[DFT (PBEsol)] molybdenum(III) sulfide (#11): unit cell volume (10 atoms) = 159.1 Å³, volume per atom = 15.91 Å³